When La2Zn4GaGe3 [P-4m2] is calculated with r2SCAN, the L* is 80, the CIELAB red-green coordinate a* is 0.00, the CIE b* is 0.00 and the C*ab is 0.00.
We ran r2SCAN on Ta₇Fe₃B₈ [No. 191] and found that its L* is 76, its CIELAB red-green coordinate a* is 2, its CIE b* is 2 and its C*ab is 2.
We ran r2SCAN on Yb₅Pb₃ [No. 193] and found that its L* is 74, its CIELAB red-green coordinate a* is -1, its CIE b* is 0.00 and its C*ab is 1.
When VPt₆Sb [No. 123] is calculated with r2SCAN, the L* is 81, the CIELAB red-green coordinate a* is 0.00, the CIE b* is -1 and the C*ab is 1.